{"compound": "TiMoN2", "space_group": "P63/mmc, #194", "system": "(10-10)-oriented surface", "method": "r²SCAN", "surface energy [J/m²]": 1.28}
{"compound": "P6/mmm La10Si8O3(10-10) on Pm-3m ScPd3(111)", "method": "r2SCAN+rVV10", "work of separation [J/m²]": 2.82, "shortest distance across [Å]": 2.44, "contact potential [eV]": -1.56}